DFT results

Q: What does DFT (r2SCAN) give for Mg₃Sc₅ in Cmmm, orthorhombic?
A: The Sc 3d orbital occupancy per atom is 2.0 and the barycentre of the filled part of the Sc 3d band referenced to the Fermi energy is -0.90 eV.

Q: What does DFT (r2SCAN) give for Ba₂CsO₆Re in R3̄, rhombohedral?
A: The O 2p orbital occupancy per atom is 5.1 and the band center ε_2p − E_VBM of occupied O states is -1.89 eV.

Task: estimate the DFT (r2SCAN) result for Ag₂Se₆TaV₂ in C2/m, monoclinic.
Answer: Ag 4d orbital occupancy per atom 9.8, band center ε_4d − E_VBM of occupied Ag states -3.97 eV, Ta 5d orbital occupancy per atom 3.6, V 3d orbital occupancy per atom 3.7, band center ε_3d − E_VBM of occupied V states -1.52 eV and Se 4p orbital occupancy per atom 4.7

Q: What does DFT (r2SCAN) give for Sc3FeAl3Ge2 in P-62m?
A: The Sc 3d orbital occupancy per atom is 1.9, the barycentre of the filled part of the Sc 3d band referenced to the Fermi energy is -2.10 eV, the Fe 3d orbital occupancy per atom is 7.0, the barycentre of the filled part of the Fe 3d band referenced to the Fermi energy is -1.67 eV, the Al 3p orbital occupancy per atom is 2.3 and the barycentre of the filled part of the Al 3p band referenced to the Fermi energy is -3.56 eV.

Q: What does DFT (r2SCAN) give for Ba2Co2As2N in P-1?
A: The Ba 5p orbital occupancy per atom is 6.0, the barycentre of the filled part of the Ba 5p band referenced to the Fermi energy is -13.60 eV, the Co 3d orbital occupancy per atom is 7.7, the barycentre of the filled part of the Co 3d band referenced to the Fermi energy is -2.51 eV, the As 4s orbital occupancy per atom is 1.8 and the barycentre of the filled part of the As 4s band referenced to the Fermi energy is -10.93 eV.

Q: What does DFT (r2SCAN) give for Co₂CrMn₅ in I4/mmm, tetragonal?
A: The Cr 3d orbital occupancy per atom is 5.0, the barycentre of the filled part of the Cr 3d band referenced to the Fermi energy is -2.94 eV, the Mn 3d orbital occupancy per atom is 5.7, the barycentre of the filled part of the Mn 3d band referenced to the Fermi energy is -3.18 eV, the Co 3d orbital occupancy per atom is 7.9 and the barycentre of the filled part of the Co 3d band referenced to the Fermi energy is -2.23 eV.

Task: estimate the DFT (r2SCAN) result for Fe2Ni6Ir in C2/m.
Answer: Fe 3d orbital occupancy per atom 6.6, barycentre of the filled part of the Fe 3d band referenced to the Fermi energy -3.45 eV, Ni 3d orbital occupancy per atom 8.8, barycentre of the filled part of the Ni 3d band referenced to the Fermi energy -2.25 eV, Ir 5d orbital occupancy per atom 8.2 and barycentre of the filled part of the Ir 5d band referenced to the Fermi energy -3.38 eV

Task: estimate the DFT (r2SCAN) result for Ti6Co5Cu in Immm.
Answer: Ti 3d orbital occupancy per atom 3.0, barycentre of the filled part of the Ti 3d band referenced to the Fermi energy -2.26 eV, Co 3d orbital occupancy per atom 7.8, barycentre of the filled part of the Co 3d band referenced to the Fermi energy -2.68 eV, Cu 3d orbital occupancy per atom 9.6 and barycentre of the filled part of the Cu 3d band referenced to the Fermi energy -3.71 eV

Q: What does DFT (r2SCAN) give for InLa₃Ni₈ in R3m, rhombohedral?
A: The La 5d orbital occupancy per atom is 2.6, the barycentre of the filled part of the La 5d band referenced to the Fermi energy is -2.91 eV, the La 4f orbital occupancy per atom is 0.3, the barycentre of the filled part of the La 4f band referenced to the Fermi energy is -1.88 eV, the Ni 3d orbital occupancy per atom is 8.8 and the barycentre of the filled part of the Ni 3d band referenced to the Fermi energy is -1.86 eV.

Q: What does DFT (r2SCAN) give for C₃Hf₂P₃Zr₄ in C2/c, monoclinic?
A: The Hf 5d orbital occupancy per atom is 2.9, the Zr 4d orbital occupancy per atom is 2.9, the C 2p orbital occupancy per atom is 3.4, the barycentre of the filled part of the C 2p band referenced to the Fermi energy is -3.10 eV, the P 3p orbital occupancy per atom is 3.8 and the barycentre of the filled part of the P 3p band referenced to the Fermi energy is -3.15 eV.

Q: What does DFT (r2SCAN) give for BaZnOSe in P3m1?
A: The Se 4p orbital occupancy per atom is 5.2 and the band center ε_4p − E_VBM of occupied Se states is -1.68 eV.

Q: What does DFT (r2SCAN) give for Au₃Sr₃Zn₈ in Immm, orthorhombic?
A: The Au 5d orbital occupancy per atom is 9.8, the barycentre of the filled part of the Au 5d band referenced to the Fermi energy is -4.85 eV, the Zn 3d orbital occupancy per atom is 10 and the barycentre of the filled part of the Zn 3d band referenced to the Fermi energy is -7.50 eV.